Simulation summary

With r2SCAN, we obtain for Eu₇Cl₂F₁₂ (space group P6̄) (T = 300 K) a phononic part of the thermal conductivity for heat flow along the crystallographic a axis of 1.2 W m⁻¹ K⁻¹, a LTC along the b-axis of 1.2 W m⁻¹ K⁻¹ and a lattice part of the thermal conductivity along c of 1.4 W m⁻¹ K⁻¹.

Calculations on olivine-type Mn2SiS4 (space group Pnma) (at 300 K) with r2SCAN yield a phononic part of the thermal conductivity for heat flow along the crystallographic a axis of 1.7 W m⁻¹ K⁻¹, a LTC along the b-axis of 2.4 W m⁻¹ K⁻¹ and a lattice part of the thermal conductivity along c of 3.4 W m⁻¹ K⁻¹.

With r2SCAN, we obtain for La₂WN₄ (space group Fddd) (T = 300 K) a phononic part of the thermal conductivity for heat flow along the crystallographic a axis of 5.2 W m⁻¹ K⁻¹, a LTC along the b-axis of 6.1 W m⁻¹ K⁻¹ and a lattice part of the thermal conductivity along c of 6.2 W m⁻¹ K⁻¹.

Calculations on CoSi₃P₃ (space group P2₁) (T = 300 K) with r2SCAN yield a phononic part of the thermal conductivity for heat flow along the crystallographic a axis of 33 W m⁻¹ K⁻¹, a LTC along the b-axis of 33 W m⁻¹ K⁻¹ and a lattice part of the thermal conductivity along c of 28 W m⁻¹ K⁻¹.

Calculations on BaSrPdF6 (space group Aea2) (at 300 K) with r2SCAN yield a phononic part of the thermal conductivity for heat flow along the crystallographic a axis of 1.3 W m⁻¹ K⁻¹, a LTC along the b-axis of 1.4 W m⁻¹ K⁻¹ and a lattice part of the thermal conductivity along c of 1.2 W m⁻¹ K⁻¹.

Calculations on MgV2O2F8 (space group C2/m) (at 300 K) with r2SCAN+rVV10 yield a lattice thermal conductivity of 1.9 W m⁻¹ K⁻¹, a lattice thermal conductivity κ_pure of isotopically pure material of 2.0 W m⁻¹ K⁻¹, a phonon thermal conductivity κph in grains of size 100 nm of 1.8 W m⁻¹ K⁻¹, a lattice thermal diffusivity of 0.84 mm²/s, an isochoric heat capacity per unit volume of 2.32 MJ/(m³ K) and a heat-capacity-weighted anharmonic phonon linewidth as a percentage of frequency of 4.1.

With r2SCAN+rVV10, we obtain for Sr₂ZnSbN (space group P2₁/m) (T = 300 K) a lattice thermal conductivity of 3.1 W m⁻¹ K⁻¹, a lattice thermal conductivity κ_pure of isotopically pure material of 3.1 W m⁻¹ K⁻¹, a phonon thermal conductivity κph in grains of size 100 nm of 2.2 W m⁻¹ K⁻¹, a lattice thermal diffusivity of 2.0 mm²/s, an isochoric heat capacity per unit volume of 1.55 MJ/(m³ K) and a heat-capacity-weighted anharmonic phonon linewidth as a percentage of frequency of 2.0.

Calculations on Ca₂PtRhO₆ (space group C2/m) (T = 600 K) with r2SCAN yield a phononic part of the thermal conductivity for heat flow along the crystallographic a axis of 5.2 W m⁻¹ K⁻¹, a LTC along the b-axis of 16 W m⁻¹ K⁻¹ and a lattice part of the thermal conductivity along c of 7.1 W m⁻¹ K⁻¹.